DFT results

According to DD-RSH-CAM, an As$_{S}$ center in Se$_2$S (C2) has a transition level above valence band (0/-1) of 1.08 eV and a transition level below conduction band (0/-1) of 1.18 eV.
At the HSE06+SOC level, erlichmanite (OsS$_2$) shows a undoped conductivity over relaxation time (600 K) of 0.018 ×10¹⁸ per Ω m s and a undoped conductivity over relaxation time (900 K) of 0.28 ×10¹⁸ per Ω m s.
According to r²SCAN, BaRhIn$_4$ (Pmma) has a unscreened plasma energy of free electrons of 3.45 eV, a least unscreened plasma energy over polarisations of 2.87 eV, a lowest plasmon of 11.49 eV, a plasmonic quality −ε1/ε2 at 633 nm of 0.20, a sunlight absorbed by an opaque piece of 41 % and a daylight through a 10 nm film of 21 %.
According to r2SCAN+rVV10, MgSb2Se4 (C2/m) (at 600 K) has a median free path (heat carriers) of 11 nm, a median speed (heat carriers) of 1.8 km/s and a median lifetime (heat carriers) of 5.8 ps.
At the r²SCAN level, SrAu$_3$Ge$_2$ (C2/m) shows an energy of formation of -0.4 eV per atom.
At the DD-r2SCANH with spin-orbit coupling level, Be2TeSe (Pna21) shows a theoretical band gap of 3.6 eV.
At the HSE level, NaCoPtO4 (Pnma) shows a highest vibration at Γ, without the longitudinal shift, in HSE06 of 740 cm⁻¹, a strength of the strongest infrared line in HSE06 of 752 km/mol per formula unit, a strength per volume of all the infrared lines in HSE06 of 43.27 km/mol per Å³, a share of the strongest infrared line in the strength of all, in HSE06 of 25 % and a frequency of the strongest infrared line in HSE06 of 632 cm⁻¹.
According to r²SCAN, MgZnNI (Pnma) has a mean electron mass of 0.25 electron masses.
According to OFR2, NbMnRuIr (F$\bar{4}$3m) (remark: doubtful: it includes the strain energy of another functional's geometry) has an energy of formation of -0.3 eV per atom.
At the HSE level, Ba$_2$Al$_2$S$_5$ (C2/c) shows a theoretical least direct gap of 4.35 eV and a theoretical band gap with spin-orbit coupling of 4.25 eV.
At the SevenNet-0 (machine-learned potential) level, Ag$_7$Pb (Fm$\bar{3}$m) shows an energy of formation of 0.0 eV per atom.
According to HSE, CsNpVBr$_6$ (P312) has a sizes of the largest moments within atomic spheres (Np) of 3.77 μB and a sizes of the largest moments within atomic spheres (V) of 2.59 μB.
At the r2SCAN+rVV10 level, C$_{13}$H$_{12}$F$_2$N$_2$O$_4$ (Pc) shows a theoretical least direct gap of 3.54 eV.
According to r2SCAN+U, Rb$_2$LiVCl$_6$ (C2/m) has a magnetisation of 0.093 T.
At the r²SCAN level, Sr2EuRuO6 (P21/c) shows a gap slope with pressure of 9.2 meV/GPa, a theoretical gap slope with log volume of -1.30 eV, a theoretical least direct gap slope with log volume of -1.28 eV, a log moment slope with log volume of 0.12 and a hydrostatic bulk modulus of 141 GPa.
At the HSE level, FePdPt2 (P4/mmm) (-1.5% uniaxial strain along [110]) shows a lowest optical phonon at the zone centre (negative if imaginary) of 110.6 cm⁻¹.
According to r²SCAN, the 121Sb Mössbauer spectrum of Ca2InSbO6 (P21/c) has an isomer shift against InSb (Sb) of 8.25 mm/s, a quadrupole coupling (Sb) of 0.62 mm/s, a field gradient Vzz (Sb) of -1.41 ×10²¹ V/m² and a field gradient's asymmetry (Sb) of 0.88.
At the r²SCAN level, RbNa3WO5 (C2/m) shows an energy of formation of -2.2 eV per atom.
According to r2SCAN+rVV10, MgSb$_2$Se$_2$S$_2$ (P6$_3$mc) has a density of 4.85 g/cm³, an energy above competing phases of 54 meV/atom and a cohesive energy of 3.35 eV/atom.
At the r2SCAN+rVV10 with HSE06 band edges level, the YScO$_3$ (100)/Si (100) heterojunction, fit 4 shows a valence offset (film less substrate) of -3.83 eV and a conduction offset (film less substrate) of 1.35 eV.
At the HSEsol level, the (10$\bar{1}$1) surface plane of Co$_2$Cu$_2$Al (R$\bar{3}$m) (6.6 Å film) shows a theoretical band gap of 0.0 eV.
According to Boltzmann equation in r2SCAN, MnGe7O16 (Cmmm) (temperature: 300) (remark: without scattering by spins) has a mean lattice thermal conductivity in r2SCAN at 300 K of 37.5 W/(m K), a lattice thermal conductivity in its worst direction at 300 K by the Boltzmann equation in r2SCAN of 27.31 W/(m K) and a ratio of the best direction's lattice thermal conductivity to the worst's at 300 K by the Boltzmann equation in r2SCAN of 2.10.
At the r²SCAN level, Li$_2$Cu$_4$TiWTe$_8$ (I$\bar{4}$m2) shows a bulk modulus of 20 GPa.
According to GGA-PBEsol, the (321) surface plane of Ta$_6$AlSb (Pm$\bar{3}$) has a surface energy of 2.3 J/m².